Calculated properties

Ag3PdF7 in Cm was studied in r2SCAN, where its Kurtz–Perry effective second-harmonic generation coefficient d_KP equals 86.0 pm/V, its largest second-harmonic generation d coefficient for all-parallel polarisations equals 188 pm/V and its Miller's ratio equals 0.572 pm/V. Within HSE03, the (100) surface of FeRh2Sn in I4/mmm (8.2 Å film) (remark: doubtful) is found to have a spin polarization near E_F of -10.46 %. Sc6NiIr5 in Cmmm was studied in r2SCAN, where its bulk modulus equals 167 GPa. Within EV93, tetragonal KHI2 in I4/mcm, no. 140 is found to have a m_e* of 0.83 m₀. Au2Ag3 in R-3m was studied in HSE06, where its average volume per atom equals 17.6 A^3/atom. hexagonal YCuSn in P63mc, no. 186 (lattice fixed to that of ZrCuSn) was studied in PBEsol, where its density of electronic states g(E) within roughly 0.2 eV on either side of the Fermi level equals 0.281 states/eV per atom. orthorhombic Ta3BC2 in Cmcm, no. 63 was studied in r2SCAN, where its modulus of rigidity (G) equals 206 GPa and its modulus of elasticity equals 507 GPa. Within r2SCAN shifted to the HSE06 gap, triclinic Eu3BiO7 in P-1, no. 2 is found to have a refractive index extrapolated to infinite wavelength of 2.17, an ε_inf of 4.69, a RI at 589 nm of 2.34, an optical birefringence (λ → ∞) of 0.102, a birefringence (λ = 589 nm) of 0.122 and an optical absorption edge at 1 μm⁻¹ (direct transitions only) of 2.58 eV. monoclinic TiSnO4 in Cm, no. 8 was studied in r2SCAN, where its avg. Bader charge (Ti) equals 2.38 e, its avg. Bader charge (Sn) equals 2.62 e and its avg. Bader charge (O) equals -1.25 e. tetragonal YBi2Cu2O4Se2 in I4/mmm, no. 139 was studied in r2SCAN+rVV10, where its rms atomic displacement of yttrium per Cartesian direction at 298 K equals 0.073 Å, its rms atomic displacement of bismuth per Cartesian direction at 298 K equals 0.073 Å, its rms atomic displacement of copper per Cartesian direction at 298 K equals 0.114 Å, its rms atomic displacement of oxygen per Cartesian direction at 298 K equals 0.083 Å and its rms atomic displacement of selenium per Cartesian direction at 298 K equals 0.100 Å. hexagonal Y2ZnIn3 in P63/mmc, no. 194 was studied in r2SCAN, where its number of electrons in occupied 4d states per Y atom equals 2.2, its band center ε_4d − E_F of occupied Y states equals -1.96 eV, its number of electrons in occupied 3d states per Zn atom equals 10, its band center ε_3d − E_F of occupied Zn states equals -7.46 eV, its number of electrons in occupied 5s states per In atom equals 1.1 and its band center ε_5s − E_F of occupied In states equals -6.18 eV. Within r2SCAN, BeSe in P63/mmc (at 6 GPa) is found to have a m_e* of 0.39 m₀. Within r2SCAN, orthorhombic Ta5VW6 in Immm, no. 71 is found to have a modulus of rigidity (G) of 70.7 GPa, a modulus of elasticity of 194 GPa, a lateral contraction ratio ν of 0.37, a density of 17.3 g/cm^3, a bulk modulus of 255 GPa and an elastic anisotropy index Aᵁ of 0.16. Within r2SCAN, rhombohedral NaLi2In3Rh4F24 in R-3, no. 148 is found to have an incompressibility of 39 GPa. Within r2SCAN with HSE06 band edges, B_Ge in orthorhombic LiCa7Ge3H3 in Pnma, no. 62 (Wyckoff 4c, x = 0.39, y = 0.25, z = 0.42) is found to have an unpaired-spin count for q = 0 of 1 and an unpaired-spin count for q = -1 of 0.00. Ca2ZnN2(001) on CaSO4(010) was studied in r2SCAN+rVV10, where its ideal work of separation (W_sep) equals 0.590 J m-2, its shortest interfacial contact distance equals 2.42 Å and its interface dipole equals -0.790 eV.